Task: estimate the r2SCAN meta-GGA result for the Dy 3d core level of Dy2O3 [Ia-3] (reference: dysprosium, in space group 194).
Answer: binding energy shift -0.98 eV, initial state part of the shift -3.67 eV and screening part of the shift 2.69 eV